crystal & symmetry & case & theory & result \\
\hline
CuLiP$_2$N$_4$ & Pc & - & r2SCAN meta-GGA & enthalpy of formation -0.61 eV/atom \\
Y$_2$Mg$_9$Sr & C2/m & Ca at the Mg position (site 2 of 3), 1-in-27 replacement & r2SCAN meta-GGA & DOS near E$_F$ (about ±0.4 eV) 0.760 states/eV per atom \\
NiCoCaAs$_2$ & I$\bar{4}$m2 & - & r2SCAN meta-GGA & shear modulus μ 54.4 GPa; E-modulus 135 GPa; Poisson ratio (ν) 0.24; density 6.25 g cm⁻³; bulk modulus 84.3 GPa; universal anisotropy index A^U 0.63 \\
CuTeSe & P2$_1$3 & - & DFT-LDA & DOS near E$_F$ (about ±0.4 eV) 0.620 states/eV per atom \\